Sc$_3$NiSi$_6$ (scandium nickel silicide) (space group Amm2) was studied in r²SCAN, where its net magnetic moment equals 0.00 μB per formula unit. Within r2SCAN+U, MnB$_2$O$_4$ (space group Pbcn) is found to have a total magnetic moment per formula unit of 0.00 μ_B.